cubic K<sub>2</sub>HfPoO<sub>6</sub> [#225] by SCAN+rVV10 -> volume of the unit cell (40 atoms) 544.5 Å³, volume per atom 13.61 Å³